{"compound": "orthorhombic In3Ir2TiZr2", "space_group": "Amm2, no. 38", "method": "HSE06 hybrid DFT", "unit cell volume (16 atoms) [Å³]": 306.5}
{"compound": "orthorhombic NiMoB2", "space_group": "Pnma, no. 62", "method": "r2SCAN meta-GGA", "unit cell volume [Å³]": 145.6, "number of formula units Z": 4}